NiPtAu2 (R3m) / r2SCAN / orbital-resolved DOS at EF for Ni 3d (eV⁻¹ per Ni atom) 0.51 / orbital-resolved DOS at EF for Pt 5d (eV⁻¹ per Pt atom) 0.53 / orbital-resolved DOS at EF for Au 5d (eV⁻¹ per Au atom) 0.080
Tb2CoGa8 (P4/mmm) / r2SCAN / orbital-resolved DOS at EF for Tb 5d (eV⁻¹ per Tb atom) 0.35 / orbital-resolved DOS at EF for Co 3d (eV⁻¹ per Co atom) 0.65 / orbital-resolved DOS at EF for Ga 4s (eV⁻¹ per Ga atom) 0.066 / orbital-resolved DOS at EF for Ga 4p (eV⁻¹ per Ga atom) 0.19
Ca3CuAu3 (C2/m) / r2SCAN / orbital-resolved DOS at EF for Ca 3d (eV⁻¹ per Ca atom) 0.46 / orbital-resolved DOS at EF for Cu 3d (eV⁻¹ per Cu atom) 0.075 / orbital-resolved DOS at EF for Au 5d (eV⁻¹ per Au atom) 0.049
Rh14IrCu (Amm2) / r2SCAN / orbital-resolved DOS at EF for Rh 4d (eV⁻¹ per Rh atom) 1.40 / orbital-resolved DOS at EF for Ir 5d (eV⁻¹ per Ir atom) 1.34 / orbital-resolved DOS at EF for Cu 3d (eV⁻¹ per Cu atom) 0.69
Sc4ZnGa (C2/m) / r2SCAN / orbital-resolved DOS at EF for Sc 3d (eV⁻¹ per Sc atom) 0.61 / orbital-resolved DOS at EF for Zn 3d (eV⁻¹ per Zn atom) 0.012 / orbital-resolved DOS at EF for Ga 4s (eV⁻¹ per Ga atom) 0.008 / orbital-resolved DOS at EF for Ga 4p (eV⁻¹ per Ga atom) 0.19
ScVC2 (P63/mmc) / r2SCAN / orbital-resolved DOS at EF for Sc 3d (eV⁻¹ per Sc atom) 0.32 / orbital-resolved DOS at EF for V 3d (eV⁻¹ per V atom) 0.82 / orbital-resolved DOS at EF for C 2p (eV⁻¹ per C atom) 0.058
YGa2Ge2 (P-3m1) / r2SCAN / orbital-resolved DOS at EF for Y 4d (eV⁻¹ per Y atom) 0.38 / orbital-resolved DOS at EF for Ga 4s (eV⁻¹ per Ga atom) 0.12 / orbital-resolved DOS at EF for Ga 4p (eV⁻¹ per Ga atom) 0.13 / orbital-resolved DOS at EF for Ge 4s (eV⁻¹ per Ge atom) 0.027 / orbital-resolved DOS at EF for Ge 4p (eV⁻¹ per Ge atom) 0.12
BaCuBi (P63/mmc) / r2SCAN+rVV10 / orbital-resolved DOS at EF for Ba 5d (eV⁻¹ per Ba atom) 0.075 / orbital-resolved DOS at EF for Cu 3d (eV⁻¹ per Cu atom) 0.003 / orbital-resolved DOS at EF for Bi 6s (eV⁻¹ per Bi atom) 0.00 / orbital-resolved DOS at EF for Bi 6p (eV⁻¹ per Bi atom) 0.013
Ca3Mg3In8 (Immm) / r2SCAN / orbital-resolved DOS at EF for Ca 3d (eV⁻¹ per Ca atom) 0.31 / orbital-resolved DOS at EF for In 5s (eV⁻¹ per In atom) 0.065 / orbital-resolved DOS at EF for In 5p (eV⁻¹ per In atom) 0.29
FeRh2Cu2 (R-3m) / r2SCAN / orbital-resolved DOS at EF for Fe 3d (eV⁻¹ per Fe atom) 0.57 / orbital-resolved DOS at EF for Rh 4d (eV⁻¹ per Rh atom) 0.69 / orbital-resolved DOS at EF for Cu 3d (eV⁻¹ per Cu atom) 0.20
La2Mn2Si2N (C2/m) / r2SCAN / orbital-resolved DOS at EF for La 5d (eV⁻¹ per La atom) 0.39 / orbital-resolved DOS at EF for La 4f (eV⁻¹ per La atom) 0.038 / orbital-resolved DOS at EF for Mn 3d (eV⁻¹ per Mn atom) 0.32 / orbital-resolved DOS at EF for Si 3p (eV⁻¹ per Si atom) 0.12 / orbital-resolved DOS at EF for N 2p (eV⁻¹ per N atom) 0.046
GaTi2S4 (Fd-3m) / r2SCAN / orbital-resolved DOS at EF for Ga 4s (eV⁻¹ per Ga atom) 0.038 / orbital-resolved DOS at EF for Ga 4p (eV⁻¹ per Ga atom) 0.034 / orbital-resolved DOS at EF for Ti 3d (eV⁻¹ per Ti atom) 0.39 / orbital-resolved DOS at EF for S 3p (eV⁻¹ per S atom) 0.022
GdCoOsSi2 (I-4m2) / r2SCAN / orbital-resolved DOS at EF for Gd 5d (eV⁻¹ per Gd atom) 0.47 / orbital-resolved DOS at EF for Gd 4f (eV⁻¹ per Gd atom) 0.036 / orbital-resolved DOS at EF for Co 3d (eV⁻¹ per Co atom) 0.47 / orbital-resolved DOS at EF for Os 5d (eV⁻¹ per Os atom) 0.37 / orbital-resolved DOS at EF for Si 3p (eV⁻¹ per Si atom) 0.13
Ag3OsBr9 (Cc) / r2SCAN+rVV10 / orbital-resolved DOS at EF for Ag 4d (eV⁻¹ per Ag atom) 0.37 / orbital-resolved DOS at EF for Os 5d (eV⁻¹ per Os atom) 0.56 / orbital-resolved DOS at EF for Br 4p (eV⁻¹ per Br atom) 0.35
La8PtZn2 (C2/m) / r2SCAN / orbital-resolved DOS at EF for La 5d (eV⁻¹ per La atom) 0.99 / orbital-resolved DOS at EF for La 4f (eV⁻¹ per La atom) 0.12 / orbital-resolved DOS at EF for Pt 5d (eV⁻¹ per Pt atom) 0.22 / orbital-resolved DOS at EF for Zn 3d (eV⁻¹ per Zn atom) 0.018
ScZrTi2Sb2 (I4mm) / r2SCAN / orbital-resolved DOS at EF for Sc 3d (eV⁻¹ per Sc atom) 0.43 / orbital-resolved DOS at EF for Zr 4d (eV⁻¹ per Zr atom) 0.78 / orbital-resolved DOS at EF for Ti 3d (eV⁻¹ per Ti atom) 0.64 / orbital-resolved DOS at EF for Sb 5s (eV⁻¹ per Sb atom) 0.003 / orbital-resolved DOS at EF for Sb 5p (eV⁻¹ per Sb atom) 0.044